Computed values

We ran r2SCAN+rVV10 on monoclinic In2Sn5Bi2 (C2/m) and found that its unit cell volume (Z = 2) is 504.0 Å³.